Calculated properties

r2SCAN+D4 run on In2O3 [Pbcn], -0.75% uniaxial strain along [010] finished: static dielectric constant = 13.4